{"formula": "Sc6AsP2S3", "sg": "C2/m, monoclinic", "xc": "GGA-PBEsol", "unit cell volume [Å³]": 429.6, "number of atoms in the cell": 24, "volume per atom [Å³]": 17.90}
{"formula": "Be2SrBa3As4", "sg": "Cm, monoclinic", "xc": "PET-MAD-S 1.6 (machine-learned potential)", "unit cell volume (20 atoms) [Å³]": 591.8}
{"formula": "MnMg2LiO4", "sg": "C2/c, monoclinic", "xc": "r2SCAN+U", "unit cell volume (32 atoms) [Å³]": 289.9, "volume per atom [Å³]": 9.060}
{"formula": "AcAs", "sg": "Fm-3m, cubic", "xc": "r2SCAN+rVV10", "unit cell volume [Å³]": 264.2, "number of atoms in the cell": 8}
{"formula": "NbZrCGe", "sg": "P-3m1, trigonal", "xc": "GGA-PBEsol", "unit cell volume [Å³]": 120.5, "number of formula units Z": 2, "volume per atom [Å³]": 15.06}
{"formula": "CuScGe", "sg": "P63/mmc, hexagonal", "xc": "r²SCAN", "unit cell volume [Å³]": 98.94, "number of formula units Z": 2}
{"formula": "Ba16Zr12Ti3SiO48", "sg": "I4mm", "xc": "r2SCANh", "unit cell volume (160 atoms) [Å³]": 2256}
{"formula": "Ca5S4Se", "sg": "C2/m, monoclinic", "xc": "HSE", "unit cell volume [Å³]": 474.7, "number of atoms in the cell": 20}